PBEsol run on Pt2Si2Zn (C2/m, no. 12), germanium substitutional on silicon, 8.33% Ge doping finished: density of electronic states g(E) within roughly 0.4 eV on either side of the Fermi level = 0.278 states/eV per atom
PBEsol run on Y3NiSn5 (P31m), neutral Sn vacancy (10-fold site), 27-atom cell finished: density of electronic states g(E) within roughly 0.4 eV on either side of the Fermi level = 0.619 states/eV per atom
LDA (VWN) run on NbMo2In9 (Fmmm) finished: density of electronic states g(E) within roughly 0.4 eV on either side of the Fermi level = 0.563 states/eV per atom, spin polarisation near the Fermi level = 8.28 %, maximum site-projected spin moment = 0.464 μB
r²SCAN run on Ag2GaS3 (Cc, no. 9) finished: density of electronic states g(E) within roughly 0.4 eV on either side of the Fermi level = 0.515 states/eV per atom
BLYP run on CuGe2InO6 (R3, no. 146), cadmium substitutional on copper, site fraction 1/4 finished: density of electronic states g(E) within roughly 0.4 eV on either side of the Fermi level = 0.094 states/eV per atom
r²SCAN run on Pt3Sn4 (R-3m, no. 166), lead substitutional on tin (7-fold site), 6.25% Pb doping finished: density of electronic states g(E) within roughly 0.4 eV on either side of the Fermi level = 0.317 states/eV per atom
BLYP run on AgCu5Zn4 (P4/mmm, no. 123), gold substitutional on silver, site fraction 1/4 (remark: doubtful) finished: density of electronic states g(E) within roughly 0.4 eV on either side of the Fermi level = 0.236 states/eV per atom
HSEsol run on AlHfPd14 (P4/mmm, no. 123) finished: density of electronic states g(E) within roughly 0.4 eV on either side of the Fermi level = 0.625 states/eV per atom
r2SCAN+D3(BJ) run on NbSe6Te2W3 (P-6m2, no. 187) (remark: doubtful: the average over energy may be far from the value at the Fermi level itself, and can even change the other way) finished: density of electronic states g(E) within roughly 0.4 eV on either side of the Fermi level = 0.254 states/eV per atom
r²SCAN run on Ca2MgPd4Sb3 (P-4m2, no. 115), strontium substitutional on calcium, site fraction 1/8 finished: density of electronic states g(E) within roughly 0.4 eV on either side of the Fermi level = 0.438 states/eV per atom
PBEsol run on Mo2N3Zr (P6_3/mcm, no. 193), neutral nitrogen vacancy, periodic cell with 36 atoms finished: density of electronic states g(E) within roughly 0.4 eV on either side of the Fermi level = 0.456 states/eV per atom
r²SCAN run on CGe14Sn (P3m1, no. 156), neutral germanium vacancy (site 11 of 14), periodic cell with 48 atoms finished: density of electronic states g(E) within roughly 0.4 eV on either side of the Fermi level = 0.160 states/eV per atom
PBEsol run on Cu2LaNi3 (P6/mmm, no. 191) finished: density of electronic states g(E) within roughly 0.4 eV on either side of the Fermi level = 0.669 states/eV per atom
HSE06 run on CaY2Ag6 (P6/mmm) finished: density of electronic states g(E) within roughly 0.4 eV on either side of the Fermi level = 0.501 states/eV per atom
HSE06 run on 211 MAX phase AlCTa2, silicon substitutional on carbon, site fraction 1/8 finished: density of electronic states g(E) within roughly 0.4 eV on either side of the Fermi level = 0.275 states/eV per atom
HISS run on Se2Te3Y6 (C2/m, no. 12), sulfur substitutional on selenium, site fraction 1/6 finished: density of electronic states g(E) within roughly 0.4 eV on either side of the Fermi level = 0.451 states/eV per atom
rMS-RPBEl run on Al3BaMn (Pm-3m, no. 221) (remark: doubtful) finished: density of electronic states g(E) within roughly 0.4 eV on either side of the Fermi level = 0.432 states/eV per atom
HSE06 run on HfMn2Cu3 (P4/mmm) finished: density of electronic states g(E) within roughly 0.4 eV on either side of the Fermi level = 0.463 states/eV per atom, spin polarisation near the Fermi level = 7.85 %, maximum site-projected spin moment = 4.504 μB
SOGGA run on Co5Fe3Pd2 (P3m1, no. 156) finished: density of electronic states g(E) within roughly 0.4 eV on either side of the Fermi level = 1.218 states/eV per atom, spin polarisation near the Fermi level = -57.84 %, maximum site-projected spin moment = 2.720 μB
r²SCAN run on Sr4Au6GaSi (Fmm2) finished: density of electronic states g(E) within roughly 0.4 eV on either side of the Fermi level = 0.439 states/eV per atom, highest Gamma-point phonon wavenumber of the calculated cell = 309.0 cm^-1
AM05 run on AlGaTi12Zn2 (Fm-3, no. 202) finished: density of electronic states g(E) within roughly 0.4 eV on either side of the Fermi level = 1.206 states/eV per atom
HSE06 run on skutterudite BaGe12Pt4, silver substitutional on platinum, site fraction 1/8 finished: density of electronic states g(E) within roughly 0.4 eV on either side of the Fermi level = 0.391 states/eV per atom
PBEsol run on Al4GaInN4P2 (Cm, no. 8) finished: density of electronic states g(E) within roughly 0.4 eV on either side of the Fermi level = 0.088 states/eV per atom, G_VRH = 56.47 GPa, Hill Young's modulus EH = 147.7 GPa, highest Gamma-point phonon wavenumber of the calculated cell = 704.8 cm^-1, alloy formation enthalpy from the P3m1 parent compounds InAl2N2P and GaAl2N2P = -1.887 meV per atom, Poisson's ratio (Hill) = 0.308
r2SCAN+SOC run on C7Nb3Ta4 (R-3m, no. 166), germanium substitutional on carbon (site 2 of 4), 3.57% Ge doping finished: density of electronic states g(E) within roughly 0.4 eV on either side of the Fermi level = 0.318 states/eV per atom
r2SCAN+rVV10 run on rhombohedral nickel carbide, chlorine substitutional on carbon, 25% Cl doping finished: density of electronic states g(E) within roughly 0.4 eV on either side of the Fermi level = 0.614 states/eV per atom
optPBE-vdW run on Al4Ir5Mo2Ru (I4/mmm, no. 139) finished: density of electronic states g(E) within roughly 0.4 eV on either side of the Fermi level = 0.346 states/eV per atom
LDA run on NbS4V (C2/m, no. 12) finished: density of electronic states g(E) within roughly 0.4 eV on either side of the Fermi level = 0.691 states/eV per atom, spin polarisation near the Fermi level = -6.00 %, maximum site-projected spin moment = 0.680 μB
r²SCAN run on C3GaNb4 (P6_3/mmc, no. 194), hafnium substitutional on niobium (3-fold site), 12.5% Hf doping finished: density of electronic states g(E) within roughly 0.4 eV on either side of the Fermi level = 0.254 states/eV per atom
PBEsol run on Cu2YZn3 (P6/mmm, no. 191), scandium substitutional on yttrium, site fraction 1/6 finished: density of electronic states g(E) within roughly 0.4 eV on either side of the Fermi level = 0.460 states/eV per atom
PBEsol run on CLu3Tl (Pm-3m, no. 221), strontium substitutional on lutetium, site fraction 1/24 finished: density of electronic states g(E) within roughly 0.4 eV on either side of the Fermi level = 0.461 states/eV per atom
r2SCAN-L run on Ga4Mg3Zn (P-1, no. 2), neutral zinc antisite on the gallium site, periodic cell with 32 atoms finished: density of electronic states g(E) within roughly 0.4 eV on either side of the Fermi level = 0.342 states/eV per atom
r²SCAN run on Ba2NiO3F (P4/nmm) finished: density of electronic states g(E) within roughly 0.4 eV on either side of the Fermi level = 0.354 states/eV per atom, spin polarisation near the Fermi level = 35.74 %, G_VRH = 43.08 GPa, Hill Young's modulus EH = 112.1 GPa, elastic constant C11 = 160.7 GPa, elastic constant C12 = 79.59 GPa